First-principles data

Bi2Se2S [R-3m], electrons; r2SCAN+SOC (remark: The undoped crystal's own electrons and holes change the coefficient by 10 μV/K or more up to 10¹⁸ per cm³ at 300 K, up to 10¹⁹ at 600 K and up to 10¹⁹ at 900 K, and the second set's often at heavier doping and lower temperature too. Those values hang on the gap, and on giving electrons and holes the same relaxation time. r2SCAN usually makes a gap too narrow. HSE06 gives these bands a gap of 0.13 eV); Seebeck coefficient α for a doping density of 1e+19/cm³ at 900 K -94 μV/K; Seebeck coefficient α for a doping density of 1e+20/cm³ at 900 K -118 μV/K
AgCuHgSiS₄ [I4̄], electrons; r2SCAN+SOC (remark: The undoped crystal's own electrons and holes change the coefficient by 10 μV/K or more up to 10¹⁸ per cm³ at 900 K, and the second set's often at heavier doping and lower temperature too. Those values hang on the gap, and on giving electrons and holes the same relaxation time. r2SCAN usually makes a gap too narrow. HSE06 gives these bands a gap of 1.45 eV); Seebeck coefficient α for a doping density of 1e+18/cm³ at 900 K -282 μV/K; Seebeck coefficient α for a doping density of 1e+19/cm³ at 900 K -258 μV/K; Seebeck coefficient α for a doping density of 1e+20/cm³ at 900 K -144 μV/K